First-principles data

tetragonal BaCo4P4Y in P4/mmm, at 3 GPa; PBEsol+SOC; density of electronic states g(E) within roughly 0.2 eV on either side of the Fermi level: 0.743 states/eV per atom
triclinic Ga3In5SSe7 in P1; PBEsol0; calculated largest gap near E_F: 1.914 eV; calculated highest occupied to lowest unoccupied eigenvalue gap: 1.914 eV
Hf2ZrP in Cmcm; r²SCAN; unscreened plasma energy of the conduction electrons: 3.26 eV; minimum principal-axis bare plasma energy ħω_p,min: 2.33 eV; energy of the lowest plasmon mode: 18.84 eV; solar absorptivity of the opaque material: 46 %; T_lum (film thickness 10 nm): 23 %; hyperbolic window width: 0.00 eV
monoclinic Ba6O12Ru2Zn in C2/m, at 300 K; r²SCAN; lattice thermal conductivity (k_L): 3.7 W/mK; lattice thermal conductivity κ_pure of isotopically pure material: 3.7 W/mK; lattice thermal conductivity at a grain size of 100 nm: 2.5 W/mK; lattice thermal diffusivity α_L: 1.7 mm²/s; isochoric volumetric heat capacity: 2.25 MJ/(m³ K); C_v-weighted anharmonic phonon linewidth as % of frequency: 2.3
tetragonal GeIn2Te4 in I-4, hole carriers; HSE06 + SOC; thermopower S with 1e+18 carriers/cm³ at 300 K: 593 uV/K; thermopower S with 1e+19 carriers/cm³ at 300 K: 398 uV/K; thermopower S with 1e+20 carriers/cm³ at 300 K: 220 uV/K; thermopower S with 1e+21 carriers/cm³ at 300 K: 64 uV/K
Cu2ZnSnSeS3 in P1, Cu vacancy, site 1a at 0.21 0.74 0.47; HSE06; charge-state transition level (0/-) referenced to the VBM: 0.06 eV; charge-state transition level (0/-) under the CBM: 1.10 eV
Ga2CrS4 in P-1; r2SCAN+rVV10; size of the Cr NMR quadrupolar coupling C_Q: 16.2 MHz; highest Cr NQR frequency: 8.16 MHz
hexagonal AlN(0001)A on a hexagonal K3Bi(0001) substrate; r2SCAN+rVV10 with HSE06 band edges; valence band step from K3Bi to AlN: -1.63 eV; conduction band step from K3Bi to AlN: 3.85 eV
rhombohedral Al4AsCu3S6 in R3; r²SCAN; magnetic moment per atom: 0.00 μB/atom
La2Pt2Ge in Immm; r²SCAN; zz component of the La electric-field-gradient tensor in its principal axis system: 8.16 ×10²¹ V/m²; size of the La NMR quadrupolar coupling C_Q: 40.6 MHz; highest La NQR frequency: 8.66 MHz; zz component of the Ge electric-field-gradient tensor in its principal axis system: -8.80 ×10²¹ V/m²; η_Q(Ge): 0.46
monoclinic CrLaO6Sb in Cc; r2SCAN+U; effective mass of electrons: 17.00 m_e
orthorhombic Cu4Sm3Sn4 in Immm, (001) face; r²SCAN; surface energy γ: 1.27 J/m²
hexagonal BaBiK in P-62m; PBEsol; ΔE_f: -0.70 eV per atom
trigonal Ba2F6Zn in P-3m1; DD-RSH-CAM; calculated E_g^dir: 12.19 eV
orthorhombic Nb13W3 in Amm2; r²SCAN; ε′(633 nm): -2.5; imaginary part of the dielectric function at 633 nm: 23
rhombohedral Au3Cs2F12Li in R-3; r2SCAN shifted to the HSE06 gap; RI at 589 nm (polarization ⊥ c): 1.61; RI at 589 nm (along c): 1.71
Fe2TiSi in Fm-3m, Al on Si's site; r2SCAN with HSE06 band edges; charge-state transition level (0/-) referenced to the VBM: 0.00 eV; charge-state transition level (0/-) under the CBM: 1.93 eV
monoclinic LaNi2O4 in C2/c; r2SCAN+U shifted to the HSE06 gap; n at 589 nm along the indicatrix axis 3° from the crystallographic c axis: 2.14; 589 nm index of refraction with vibration direction approximately normal to (100): 2.68; refractive index n_b at 589 nm: 2.76
monoclinic CuO6V2 in C2/c; r²SCAN; distance to the convex hull: 7 meV atom⁻¹; atomization energy per atom: 5.48 eV per atom; ρ: 3.70 g/cm^3
orthorhombic AlCu3La3 in Cmcm; r²SCAN; calculated bandgap energy: 0.00 eV
tetragonal CuLi2Sn2 in I41/amd; r²SCAN; intensity reflection coefficient at 450 nm: 46 %; intensity reflection coefficient at 550 nm: 34 %; intensity reflection coefficient at 633 nm: 27 %; intensity reflection coefficient at 650 nm: 27 %
hexagonal La2O3, +3% uniaxial strain along [11-20]; PBEsol; minimum optical phonon frequency ω_min at the Γ point (imaginary modes negative): 103.3 cm^-1; ε_∞ (isotropic average): 4.889; directionally averaged long-wavelength refractive index: 2.211; vs experiment: unstrained La2O3 (P-3m1): electronic permittivity 4 (refractive index squared), refractive index 2.03 (at 589 nm, only one index listed)
stannite Cu2S4SiZn; HSE06; calculated E_g^dir: 2.547 eV; vs experiment: Cu2S4SiZn (wurtz-stannite, Pmn21): smallest direct gap 3.32 eV (300 K)
ilmenite-type CuVO3 in R-3, O vacancy, in the growth that favours it most; r2SCAN with HSE06 band edges (remark: further charges may be stable); midgap formation energy: 1.61 eV